With DFT-r2SCAN, we obtain for CeGe2O6 [#15] a formation energy per atom of -2.3 eV atom⁻¹. With DFT-PBEsol, we obtain for the (100) surface of InAl2As3 [Pmn21] (8.2 Å film) a surface electron affinity (EA) of 4.1 eV. Calculations on Cl3DyNSm [#12] with r²SCAN+rVV10 yield a mean Bader charge on samarium atoms of 2.04 e, a mean Bader charge on dysprosium atoms of 1.98 e, a mean Bader charge on nitrogen atoms of -1.77 e and a mean Bader charge on chlorine atoms of -0.75 e. Calculations on C13H10BrN5O8 [#1] with r²SCAN+rVV10 yield a mean Bader charge on carbon atoms of 0.38 e, a mean Bader charge on hydrogen atoms of 0.21 e, a mean Bader charge on oxygen atoms of -0.68 e, a mean Bader charge on nitrogen atoms of -0.33 e and a mean Bader charge on bromine atoms of 0.04 e.